{"compound": "AlAsO4", "space_group": "Pnma", "method": "r2SCAN meta-GGA", "unit-cell volume [Å³]": 253.7, "number of atoms in the cell": 24, "volume per atom [Å³]": 10.57}
{"compound": "cubic Ca₃PCl₃", "method": "DFT (PBEsol)", "unit-cell volume [Å³]": 178.1, "number of formula units Z": 1}
{"compound": "orthorhombic CoHfSnO₆", "space_group": "P2₁2₁2₁", "method": "r2SCAN+U+rVV10", "unit-cell volume (Z = 4) [Å³]": 393.8, "volume per atom [Å³]": 10.94}
{"compound": "trigonal Ba₃FeNb₂O₉", "space_group": "P3̄m1", "method": "r2SCAN meta-GGA", "unit-cell volume [Å³]": 205.3, "number of atoms in the cell": 15}